Simulation summary

compound; symmetry; method; result
Mg2Rh3Sr; P6/mmm; r2SCAN; cell volume (6 atoms) 112.6 Å³
Ba3Sr; Fm-3m; WC; "cell volume 839.8 Å³; number of atoms in the cell 16"
CdLi2Se2SiTe2; C2; rev-vdW-DF2; "cell volume 431.6 Å³; number of formula units Z 2"
Bi3Cu8In6SbSn6; Pm; MACE-MPA-0 (machine-learned potential); cell volume (24 atoms) 566.3 Å³
Sr7In3O2; Cmmm; r2SCAN; cell volume (24 atoms) 685.2 Å³
Heusler LiPd2Ge; Fm-3m; r2SCAN; cell volume (Z = 4) 219.7 Å³
MgS2SeTeZn3; Pm; PET-OMat-S (machine-learned potential); "cell volume 192.7 Å³; number of atoms in the cell 8"
FeO8PbSe2; C2/m; r2SCAN+U; "cell volume (Z = 2) 352.3 Å³; volume per atom 14.68 Å³"
Cu2HgGeTe2Se2; C2; r2SCAN+rVV10; cell volume (Z = 2) 406.9 Å³
LiO2Ta; P63/mmc; vdW-DF-C09; cell volume (8 atoms) 75.94 Å³
C2SiSn; P3m1; PBEsol; "cell volume 52.13 Å³; number of formula units Z 1"
HfZn4Zr; Immm; PBEsol; "cell volume 196.8 Å³; number of atoms in the cell 12; volume per atom 16.40 Å³"
pyrite-type MnTe2; -; r2SCANh; "cell volume 341.2 Å³; number of formula units Z 4; volume per atom 28.43 Å³"
C15 HfV2; Fd-3m; PBE; "cell volume 392.8 Å³; number of atoms in the cell 24"
Ba2OTe; R-3m; SevenNet-0 (machine-learned potential); cell volume (hexagonal axes, 12 atoms) 379.3 Å³
WRe4Al; F-43m; HSE03; "cell volume (Z = 4) 375.0 Å³; volume per atom 15.62 Å³"
GeO4Sn; Cmmm; rigid-ion Morse (force field); "cell volume (12 atoms) 127.6 Å³; volume per atom 10.64 Å³"
Cr3Mo3Sn2; R-3; SevenNet-l3i5 (machine-learned potential); cell volume (hexagonal axes, Z = 6) 734.7 Å³
TiO2; P3221; rSCAN; cell volume (9 atoms) 176.9 Å³
SrMg(CO3)2; R32; r2SCAN; "cell volume (hexagonal axes) 346.8 Å³; number of formula units Z 3; volume per atom 11.56 Å³"
HgMgSe4Zn2; C2; PBEsol; "cell volume 396.9 Å³; number of formula units Z 2; volume per atom 24.81 Å³"
AlGa4In3Se8; P3m1; PET-OMat-S+D3(BJ) (machine-learned potential); cell volume (16 atoms) 419.5 Å³
chalcopyrite As2CdGe; -; r2SCAN+rVV10; "cell volume (16 atoms) 398.7 Å³; volume per atom 24.92 Å³"
GeSiV; F222; r2SCAN+rVV10; "cell volume 321.5 Å³; number of formula units Z 8; volume per atom 13.40 Å³"
Li63Al8N8; P3m1; r2SCAN; "cell volume 1480 Å³; number of atoms in the cell 79"
Al2GeSe; I-42d; HSE06+D3; "cell volume (16 atoms) 366.7 Å³; volume per atom 22.92 Å³"
MoS4W; Pmma; rev-vdW-DF2; "cell volume 214.9 Å³; number of atoms in the cell 12; volume per atom 17.91 Å³"
Yb3AgIn2; P-3m1; r2SCAN; "cell volume 155.2 Å³; number of formula units Z 1"
In3Ta; I4/mmm; HSE06; "cell volume 165.0 Å³; number of formula units Z 2; volume per atom 20.62 Å³"
In26N27Rh; F-43m; r2SCANh; cell volume (Z = 4) 3329 Å³
CuInY; P-62m; PET-OMat-S (machine-learned potential); "cell volume 191.0 Å³; number of formula units Z 3"
AgAl2CaZn; Imm2; PBEsol; cell volume (Z = 2) 195.5 Å³